Computed values

r²SCAN+rVV10 run on CaC12 (P6/mmm) finished: unscreened intraband plasma energy = 5.29 eV, minimum Drude plasma frequency over polarization directions = 2.53 eV, lowest bulk plasmon energy = 5.83 eV, plasmonic quality factor −ε1/ε2 at 633 nm = 5.7, solar absorptance αs (opaque) = 34 %, T_vis of a 10 nm film = 88 %
DFT-r2SCAN run on Er4Ni2InGe4 (No. 12) finished: unscreened intraband plasma energy = 2.56 eV, minimum Drude plasma frequency over polarization directions = 2.13 eV, lowest bulk plasmon energy = 15.47 eV, solar absorptance αs (opaque) = 49 %, T_vis of a 10 nm film = 23 %, hyperbolic window width = 0.00 eV
DFT-r2SCAN run on YPt2B (P6222) finished: unscreened intraband plasma energy = 1.64 eV, minimum Drude plasma frequency over polarization directions = 1.29 eV, solar absorptance αs (opaque) = 47 %, T_vis of a 10 nm film = 26 %, avg. Im ε_inter for λ from 800 to 2500 nm = 34
DFT-r2SCAN run on Mn2Co2Ni2InGa (P-4m2) finished: unscreened intraband plasma energy = 5.41 eV, lowest bulk plasmon energy = 14.59 eV, plasmonic quality factor −ε1/ε2 at 633 nm = 0.01, solar absorptance αs (opaque) = 45 %, T_vis of a 10 nm film = 26 %, hyperbolic window width = 0.00 eV
DFT-r2SCAN run on Pt5AlSn (No. 123) finished: unscreened intraband plasma energy = 4.39 eV, minimum Drude plasma frequency over polarization directions = 4.13 eV, plasmonic quality factor −ε1/ε2 at 633 nm = 0.15, solar absorptance αs (opaque) = 36 %, T_vis of a 10 nm film = 15 %, hyperbolic window width = 0.00 eV
DFT-r2SCAN run on Sc6AsSe3S2 (No. 12) finished: unscreened intraband plasma energy = 3.49 eV, minimum Drude plasma frequency over polarization directions = 2.68 eV, lowest bulk plasmon energy = 18.62 eV, plasmonic quality factor −ε1/ε2 at 633 nm = 0.57, solar absorptance αs (opaque) = 48 %, T_vis of a 10 nm film = 71 %
r²SCAN+rVV10 run on La6Pt2AsSe3 (No. 12) finished: unscreened intraband plasma energy = 1.62 eV, minimum Drude plasma frequency over polarization directions = 1.21 eV, lowest bulk plasmon energy = 11.64 eV, solar absorptance αs (opaque) = 63 %, T_vis of a 10 nm film = 65 %, hyperbolic window width = 0.00 eV
DFT-r2SCAN run on Ba4SrInGa5 (No. 187) finished: unscreened intraband plasma energy = 2.37 eV, minimum Drude plasma frequency over polarization directions = 2.01 eV, lowest bulk plasmon energy = 10.06 eV, solar absorptance αs (opaque) = 48 %, T_vis of a 10 nm film = 28 %, hyperbolic window width = 0.00 eV
r²SCAN+rVV10 run on Ca2Rh (No. 139) finished: unscreened intraband plasma energy = 4.91 eV, lowest bulk plasmon energy = 10.27 eV, plasmonic quality factor −ε1/ε2 at 633 nm = 0.72, solar absorptance αs (opaque) = 37 %, T_vis of a 10 nm film = 46 %, hyperbolic window width = 0.00 eV
DFT-r2SCAN run on Rh5SnGe (No. 123) finished: unscreened intraband plasma energy = 4.50 eV, minimum Drude plasma frequency over polarization directions = 4.44 eV, lowest bulk plasmon energy = 17.96 eV, plasmonic quality factor −ε1/ε2 at 633 nm = 0.28, solar absorptance αs (opaque) = 34 %, T_vis of a 10 nm film = 19 %
DFT-r2SCAN run on ZrPd9Te2 (No. 123) finished: unscreened intraband plasma energy = 3.11 eV, minimum Drude plasma frequency over polarization directions = 2.26 eV, lowest bulk plasmon energy = 12.63 eV, solar absorptance αs (opaque) = 43 %, T_vis of a 10 nm film = 18 %, hyperbolic window width = 0.00 eV
DFT-r2SCAN run on Rh5IrS8 (No. 216) finished: unscreened intraband plasma energy = 3.00 eV, lowest bulk plasmon energy = 5.87 eV, solar absorptance αs (opaque) = 48 %, T_vis of a 10 nm film = 26 %, avg. Im ε_inter for λ from 800 to 2500 nm = 14
DFT-r2SCAN run on Zr2Ag2GeSiAs2 (No. 115) finished: unscreened intraband plasma energy = 3.62 eV, minimum Drude plasma frequency over polarization directions = 1.67 eV, lowest bulk plasmon energy = 16.94 eV, solar absorptance αs (opaque) = 48 %, T_vis of a 10 nm film = 23 %, hyperbolic window width = 0.06 eV
r²SCAN+rVV10 run on In4AsSe3 (No. 139) finished: unscreened intraband plasma energy = 6.30 eV, minimum Drude plasma frequency over polarization directions = 6.08 eV, lowest bulk plasmon energy = 1.83 eV, width of the transparent region above the plasmon frequency = 0.00 eV, solar absorptance αs (opaque) = 42 %, T_vis of a 10 nm film = 56 %
DFT-r2SCAN run on Ni12AlSb3 (No. 123) finished: unscreened intraband plasma energy = 2.69 eV, minimum Drude plasma frequency over polarization directions = 2.08 eV, lowest bulk plasmon energy = 17.33 eV, plasmonic quality factor −ε1/ε2 at 633 nm = 0.54, solar absorptance αs (opaque) = 38 %, T_vis of a 10 nm film = 26 %
DFT-r2SCAN run on Mg5Ag4Bi (P4/mmm) finished: unscreened intraband plasma energy = 6.54 eV, minimum Drude plasma frequency over polarization directions = 5.42 eV, lowest bulk plasmon energy = 9.60 eV, plasmonic quality factor −ε1/ε2 at 633 nm = 1.5, solar absorptance αs (opaque) = 17 %, T_vis of a 10 nm film = 24 %
DFT-r2SCAN run on Sc4MgIr2Ga (No. 166) finished: unscreened intraband plasma energy = 3.02 eV, minimum Drude plasma frequency over polarization directions = 2.63 eV, lowest bulk plasmon energy = 13.55 eV, solar absorptance αs (opaque) = 50 %, T_vis of a 10 nm film = 39 %, hyperbolic window width = 0.00 eV
DFT-r2SCAN run on BaAgIn2 (R-3m) finished: unscreened intraband plasma energy = 4.16 eV, minimum Drude plasma frequency over polarization directions = 2.23 eV, lowest bulk plasmon energy = 9.63 eV, plasmonic quality factor −ε1/ε2 at 633 nm = 0.02, solar absorptance αs (opaque) = 47 %, T_vis of a 10 nm film = 45 %
DFT-r2SCAN run on MgZrZn3 (No. 63) finished: unscreened intraband plasma energy = 3.78 eV, minimum Drude plasma frequency over polarization directions = 2.37 eV, lowest bulk plasmon energy = 14.17 eV, plasmonic quality factor −ε1/ε2 at 633 nm = 0.16, solar absorptance αs (opaque) = 38 %, T_vis of a 10 nm film = 20 %
DFT-r2SCAN run on La3Ni2Cu2Si4 (No. 71) finished: unscreened intraband plasma energy = 3.23 eV, minimum Drude plasma frequency over polarization directions = 2.62 eV, lowest bulk plasmon energy = 14.28 eV, solar absorptance αs (opaque) = 49 %, T_vis of a 10 nm film = 36 %, hyperbolic window width = 0.00 eV
r²SCAN+rVV10 run on ordered Ba0.5Sr0.5Cu (No. 187) finished: unscreened intraband plasma energy = 2.99 eV, minimum Drude plasma frequency over polarization directions = 2.90 eV, plasmonic quality factor −ε1/ε2 at 633 nm = 1.3, solar absorptance αs (opaque) = 38 %, T_vis of a 10 nm film = 52 %
DFT-r2SCAN run on Mg2AuZn (No. 63) finished: unscreened intraband plasma energy = 6.15 eV, minimum Drude plasma frequency over polarization directions = 4.80 eV, lowest bulk plasmon energy = 9.51 eV, plasmonic quality factor −ε1/ε2 at 633 nm = 1.0, solar absorptance αs (opaque) = 23 %, T_vis of a 10 nm film = 17 %
DFT-r2SCAN run on YScNi2Zn (No. 44) finished: unscreened intraband plasma energy = 3.96 eV, minimum Drude plasma frequency over polarization directions = 2.69 eV, lowest bulk plasmon energy = 13.46 eV, plasmonic quality factor −ε1/ε2 at 633 nm = 0.10, solar absorptance αs (opaque) = 41 %, T_vis of a 10 nm film = 26 %
DFT-r2SCAN run on La2Pt3GaSn4 (No. 115) finished: unscreened intraband plasma energy = 4.21 eV, minimum Drude plasma frequency over polarization directions = 2.52 eV, lowest bulk plasmon energy = 13.11 eV, plasmonic quality factor −ε1/ε2 at 633 nm = 0.04, solar absorptance αs (opaque) = 43 %, T_vis of a 10 nm film = 27 %